With PET-MAD, harmonic, at constant volume, on a structure that the potential relaxed and DFT didn't, we obtain for Pb₃ZrO₅ (space group P2₁/c) a constant-volume heat capacity CV at 298 K (MLIP, harmonic approximation) of 188.1 J/(mol K). With a learned potential, harmonic, at constant volume, on a structure that the potential relaxed and DFT didn't, we obtain for SrAlNbO5 (space group C2/c) a constant-volume heat capacity CV at 298 K (MLIP, harmonic approximation) of 145.6 J/(mol K). With a learned potential, harmonic, at constant volume, without any electrons' part, on a structure that the potential relaxed and DFT didn't, we obtain for Ga₂SiS (space group I4̄2d) a constant-volume heat capacity CV at 298 K (MLIP, harmonic approximation) of 88.4 J/(mol K). Calculations on LaTi₄Pd₂ (space group P4/nmm) with a learned potential, harmonic, at constant volume, without any electrons' part, on a structure that the potential relaxed and DFT didn't yield a constant-volume heat capacity CV at 298 K (MLIP, harmonic approximation) of 163.8 J/(mol K). Calculations on In₂SiTe₅ (space group C222₁) with PET-MAD, harmonic, at constant volume, on a structure that the potential relaxed and DFT didn't yield a constant-volume heat capacity CV at 298 K (MLIP, harmonic approximation) of 190.4 J/(mol K). Calculations on NbRu (space group Pm-3m) with PET-MAD, harmonic, at constant volume, on a structure that the potential relaxed and DFT didn't yield a constant-volume heat capacity CV at 298 K (MLIP, harmonic approximation) of 47.8 J/(mol K). Calculations on U₃N₅ (space group P1̄) with PET-OMat, harmonic, at constant volume, on a structure that the potential relaxed and DFT didn't yield a constant-volume heat capacity CV at 298 K (MLIP, harmonic approximation) of 165.6 J/(mol K). With PET-MAD, harmonic, at constant volume, on a structure that the potential relaxed and DFT didn't, we obtain for Zn₃PtO₅ (space group Pmn2₁) a constant-volume heat capacity CV at 298 K (MLIP, harmonic approximation) of 173.7 J/(mol K). Calculations on POF₇ (space group P1) with a learned potential, harmonic, at constant volume, on a structure that the potential relaxed and DFT didn't yield a constant-volume heat capacity CV at 298 K (MLIP, harmonic approximation) of 160.2 J/(mol K). With a learned potential, harmonic, at constant volume, without any electrons' part, on a structure that the potential relaxed and DFT didn't, we obtain for Pb₂BeSi₂O₇ (space group P4̄2₁m) a constant-volume heat capacity CV at 298 K (MLIP, harmonic approximation) of 204 J/(mol K). Calculations on Ba₃FeWN₅ (space group Pnma) with PET-OMat, harmonic, at constant volume, on a structure that the potential relaxed and DFT didn't yield a constant-volume heat capacity CV at 298 K (MLIP, harmonic approximation) of 205 J/(mol K). With a learned potential, harmonic, at constant volume, on a structure that the potential relaxed and DFT didn't, we obtain for Zr₂Nb₅Pb (space group P4/mmm) a constant-volume heat capacity CV at 298 K (MLIP, harmonic approximation) of 191.2 J/(mol K). Calculations on BaMn₂O₄ (space group P2₁/m) with a learned potential, harmonic, at constant volume, on a structure that the potential relaxed and DFT didn't yield a constant-volume heat capacity CV at 298 K (MLIP, harmonic approximation) of 137.9 J/(mol K). With a learned potential, harmonic, at constant volume, on a structure that the potential relaxed and DFT didn't, we obtain for Na₃B₇O₁₂ (space group F4̄3c) a constant-volume heat capacity CV at 298 K (MLIP, harmonic approximation) of 295 J/(mol K). Calculations on Ta₂OsC₃ (space group P6̄2m) with a learned potential, harmonic, at constant volume, without any electrons' part, on a structure that the potential relaxed and DFT didn't yield a constant-volume heat capacity CV at 298 K (MLIP, harmonic approximation) of 105.6 J/(mol K). Calculations on Ti₃Ru₂Ir₃CuGe (space group R3m) (element: Ge) with a learned potential, harmonic, at constant volume, without any electrons' part, on a structure that the potential relaxed and DFT didn't yield a constant-volume heat capacity CV at 298 K (MLIP, harmonic approximation) of 230 J/(mol K).